monoclinic barium bismuthate (C2/m)
functional: HSE06
theoretical band gap: 0.93 eV

HfZrSn2S4Se4 (P3m1), 2 + 2 superlattice
functional: HSE06@PBE
theoretical band gap: 1.29 eV

Ti₂AuN MAX phase
functional: PBEsol
phonon-limited electrical resistivity at room temperature in the lowest-resistivity direction: 24.10 μΩ·cm
electrical resistivity anisotropy ratio (max/min): 1.26
ρph(77 K) from Ziman's resistivity formula: 2.15 μΩ·cm
phonon-limited TCR at room temperature: 0.442 % per K
Drude scattering time τ at room temperature: 25.6 fs
plasma frequency (PBEsol): 2.72 eV

HfNbSi₄ (P6₂22)
functional: r2SCAN
mass per unit volume: 6.98 g/cm^3
ΔE vs. competing phases: 48 meV/atom
cohesive energy per atom: 5.75 eV/atom
Fermi-level density of states: 0.19 per eV per atom

Ti₂RuBeP₂ (P4̄m2)
functional: r²SCAN+rVV10
mass per unit volume: 5.82 g/cm^3
cohesive energy per atom: 5.58 eV/atom
Fermi-level density of states: 0.52 per eV per atom

HfTeSe (P3m1)
functional: r²SCAN+rVV10
V/N: 28.1 Å³ per atom

HgAu₂O₂ (P4₁2₁2)
functional: r²SCAN+rVV10
compression modulus: 69 GPa

Sr₂NI (strontium nitride iodide) (R3̄m)
functional: r²SCAN+rVV10
energy separation between the highest and second-highest valence bands at the VBM k-point: 0.04 eV
minimum energy separation to the next conduction band for states near the CBM: 1.23 eV
smallest separation ΔE_min to the next band for near-edge hole states: 0.00 eV
limited electron DOS mass: 1.24 m_e

L12 Nb₃Si
functional: PET-OMAD-S (machine-learned potential)
ΔHf: -0.27 eV/atom

GaO (gallium monoxide) (P6₃/mmc)
functional: HSE06
theoretical direct gap Eg^dir: 2.37 eV

ZnC₂N₃ (P1̄)
functional: optB86b-vdW
mass per unit volume: 2.58 g/cm^3
ΔE vs. competing phases: 365 meV/atom

RbKI₃ (Cm)
functional: r²SCAN+rVV10
theoretical band gap: 0.00 eV

ThAs (Fm-3m)
functional: r²SCAN+rVV10
ΔHf: -1.60 eV/atom

La₂Ac₃Sb₃As (P6₃/mcm)
functional: r2SCAN
magnetic moment: 0.30 μ_B/atom

Li₂CoO₂F (Cm)
functional: r²SCAN+U
ΔHf: -2.17 eV/atom

Mn₂PN₃ (P1)
functional: r²SCAN+rVV10
mass per unit volume: 4.73 g/cm^3
ΔE vs. competing phases: 30 meV/atom
cohesive energy per atom: 4.84 eV/atom

Ru₂MoNi (P6̄m2)
functional: PET-OMAD-S (machine-learned potential)
elastic modulus C44: 95.32 GPa
Voigt-Reuss-Hill Poisson ratio ν_VRH: 0.328
polycrystalline longitudinal sound velocity: 6.090 km s⁻¹
isotropic aggregate VS: 3.083 km s⁻¹
Debye temperature (elastic): 435.2 K

YPb₃ (111) surface (Pm3̄m), 14.1 Å thin film
functional: LDA
theoretical band gap: 0.00 eV
experiment: bulk YPb3 (L1_2, Pm-3m): band gap 0 eV (a metal, no gap)

fcc Ca (Fm-3m)
functional: PBEsol
lattice parameter a: 5.455 Å
mass per unit volume: 1.640 g/cm^3
average nearest-neighbor distance ⟨dNN⟩: 3.857 Å
average distance between Ca and its 12 nearest neighbours: 3.857 Å
experiment: a = 5.582 Å (293 K), density 1.54 g/cm³ (fcc, 293 K, macroscopic)

ZrMoN₂ (P6̄m2), at a pressure of 5 GPa
functional: PBE
theoretical band gap: 0.00 eV

gray tin (tin), biaxially strained by +2.4% in the (111) plane
functional: PBEsol
lattice parameter a: 6.613 Å
mass per unit volume: 5.459 g/cm^3
average nearest-neighbor distance ⟨dNN⟩: 2.843 Å
shortest Sn–neighbor distance in the first coordination shell: 2.843 Å
longest Sn bond length in the first coordination shell: 2.871 Å
perpendicular strain ε⊥ along the (111) normal: -1.536 %
experiment: unstrained Sn (Fd-3m): a = 6.49 Å (293 K, semiconducting tin); unstrained Sn (gray tin, Fd-3m): density 5.765 g/cm³

NaOH (sodium hydroxide) (Cm)
functional: r2SCAN
clamped-ion dielectric permittivity ε(∞): 2.26
wavenumber of the lowest optical phonon at the Γ point: 115 cm^-1
highest Γ-point phonon frequency including LO–TO splitting: 3772 cm^-1
mean wavenumber of the polar vibrational modes: 187 cm^-1

TlIO₃ (thallium(I) iodate) (R3m)
functional: r²SCAN+rVV10
static dielectric constant ε0: 22.6

zinc-blende cadmium sulphide (F4̄3m), (001) biaxial strain, ε∥ = +4.5%, ε⊥ = 0
functional: PBEsol
remark: doubtful
one-third of the trace of the high-frequency dielectric tensor: 6.750
isotropically averaged refractive index n(λ → ∞): 2.598
experiment: unstrained CdS (hawleyite, F-43m): refractive index 2.5 (at 589 nm); unstrained CdS (zincblende, F-43m): electronic permittivity 5.27